HSE predicts that RbPd(SO4)2 (C2/m) has a calculated E_gap of 2.15 eV.
r2SCAN+rVV10 with HSE06 band edges gives Li_Be in ZnBeTe2 (Pmn21, no. 31) a (0/−) thermodynamic transition level above the valence band edge of 0.06 eV and a (0/−) thermodynamic transition level below the conduction band edge of 2.51 eV.